Computed values

[hybrid DFT (HSE06)] Ir4CuAuZn6 (C2/m, #12), Immm-type ordering (remark: doubtful: it includes the strain energy of another functional's geometry): energy per atom referenced to the C2/m atomic arrangement = -2.266 meV per atom